r2SCAN+rVV10 gives Ba2GaSe4 (P21/c) a second-order elastic constant C44 of 13.4 GPa, a second-order elastic constant C55 of 14.5 GPa, a second-order elastic constant C66 of 19.6 GPa, a second-order elastic constant C15 of -7.1 GPa, a second-order elastic constant C25 of -1.8 GPa and a second-order elastic constant C35 of 5.5 GPa.